amorphous Ge17Se68Te15 by r2SCAN+rVV10 (remark: a learned potential made the glass; this method failed its lab check; its conductivities tend to be low) → κ<sub>AF</sub> at 600 K 0.127 W m⁻¹ K⁻¹
amorphous Ge-Te-Sn (38 at.% Te and 12 at.% Sn, balance Ge) by r2SCAN+rVV10 (remark: a learned potential made the glass; this method failed its lab check; its conductivities tend to be low) → κ<sub>AF</sub> at 600 K 0.185 W m⁻¹ K⁻¹
amorphous GeAsTe (atomic ratio Ge:As:Te = 20:50:30) by r2SCAN+rVV10 (remark: a learned potential made the glass; this method failed its lab check; its conductivities tend to be low) → κ<sub>AF</sub> at 100 K 0.141 W m⁻¹ K⁻¹, κ<sub>AF</sub> at 150 K 0.149 W m⁻¹ K⁻¹, κ<sub>AF</sub> at 200 K 0.153 W m⁻¹ K⁻¹, κ<sub>AF</sub> at 250 K 0.155 W m⁻¹ K⁻¹, κ<sub>AF</sub> at 400 K 0.156 W m⁻¹ K⁻¹, κ<sub>AF</sub> at 500 K 0.157 W m⁻¹ K⁻¹
amorphous SiAlON (29.1 at.% Si, 7.7 at.% Al, 49.9 at.% O and 13.3 at.% N) by r2SCAN+rVV10 (remark: a learned potential made the glass; this method failed its lab check; its conductivities tend to be low) → κ<sub>AF</sub> at 600 K 1.31 W m⁻¹ K⁻¹